Calculated properties

Q: What does DFT-r2SCAN give for AlB2-type ZrB2 (space group P6/mmm) (remark: metallic, and in good metals electrons carry most of the heat)?
A: The electronic contribution to the thermal conductivity at 300 K (Wiedemann–Franz law) is 140 W/m·K, the mean sound velocity (Debye average) is 6.84 km/s, the longitudinal sound velocity along the fastest direction is 9.86 km/s, the minimum sound velocity over all directions is 5.59 km/s, the longitudinal acoustic impedance of the polycrystalline aggregate is 58.3 MRayl and the Cahill minimum thermal conductivity κ_min at 300 K is 1.67 W/m·K.